Computed values

At the PBEsol level, La3Cu2Cd4 (space group C2/m) (on the lattice of La3Cu2Zn4) shows a density of states within about 0.2 eV of the Fermi level of 0.783 states/eV per atom.

At the r2SCAN level, Fe2RuGa (space group F-43m) shows a states at the Fermi level per eV per atom of its element (Fe 3d) of 0.70, a states at the Fermi level per eV per atom of its element (Ru 4d) of 0.57, a states at the Fermi level per eV per atom of its element (Ga 4s) of 0.017 and a states at the Fermi level per eV per atom of its element (Ga 4p) of 0.13.

At the r2SCAN level, BaSrSiO4 (space group No. 19) (at a temperature of 600 K) shows a lattice thermal conductivity within one 100 nm grain (a) of 0.96 W/(m K), a lattice thermal conductivity within one 100 nm grain (b) of 1.1 W/(m K) and a lattice thermal conductivity within one 100 nm grain (c) of 0.90 W/(m K).

At the r2SCAN + spin-orbit coupling level, AuRhS2 (space group R-3m) (remark: The undoped crystal's own electrons and holes change the coefficient by 10 μV/K or more up to 10¹⁸ per cm³ at 600 K and up to 10¹⁹ at 900 K, and the second set's often at heavier doping and lower temperature too. Those values, of which some even have their sign reversed, hang on the gap, and on giving electrons and holes the same relaxation time. r2SCAN usually makes a gap too narrow. HSE06 gives these bands a gap of 1.53 eV) shows a undoped Seebeck coefficient (600 K) of -428 μV/K and a undoped Seebeck coefficient (900 K) of -292 μV/K.

According to r2SCAN, Ca2ZrO4 (space group No. 55) (at a temperature of 600 K) has a median free path (heat carriers) of 11 nm, a median speed (heat carriers) of 3.8 km/s and a median lifetime (heat carriers) of 2.4 ps.

At the HSE06 + spin-orbit coupling level, hole transport in Si2Te (space group No. 63) shows a highest power factor over relaxation time (300 K) of 5.1 ×10¹⁰ W/(m K² s), a highest power factor over relaxation time (600 K) of 12 ×10¹⁰ W/(m K² s) and a highest power factor over relaxation time (900 K) of 22 ×10¹⁰ W/(m K² s).

According to r2SCAN + spin-orbit coupling, mobile electrons in LaAg3S3 (space group No. 148) has a Seebeck coefficient at 600 K (doping 1e+18 per cm³) of -426 μV/K, a Seebeck coefficient at 600 K (doping 1e+19 per cm³) of -235 μV/K and a Seebeck coefficient at 600 K (doping 1e+20 per cm³) of -85 μV/K.

At the r2SCAN level, LaRhPtIn (space group No. 187) shows an electrons per atom (filled shells, La 5d) of 2.1, a band centre from the Fermi level (filled shells, La 5d) of -2.51 eV, an electrons per atom (filled shells, La 4f) of 0.2, a band centre from the Fermi level (filled shells, La 4f) of -1.95 eV, an electrons per atom (filled shells, Rh 4d) of 8.5 and a band centre from the Fermi level (filled shells, Rh 4d) of -1.81 eV.